When Ti3CuZn2CdSi2 [Amm2, #38] is calculated with PBEsol, the density of states within about 0.4 eV of the Fermi energy is 0.772 states/eV per atom.